First-principles data

formula  symmetry  system  functional  enthalpy of fusion at 1450 K from ab initio molecular dynamics [kJ/mol]  crystal-to-liquid volume change at 1450 K from ab initio molecular dynamics [%]  ρ$_{liq}$ (1450 K, AIMD) [g cm⁻³]  AIMD mean self-diffusion coefficient of the liquid at 1450 K [10⁻⁵ cm²/s]  AIMD DOS at E$_F$ of the melt at 1450 K [per eV and atom]  AIMD crystal volume at 1450 K [A^3/atom]
La$_3$Pd$_4$Ge$_4$  Immm  temperature: 1450, phases: both  r²SCAN  197  5.3  7.18  1.7  0.51  22.64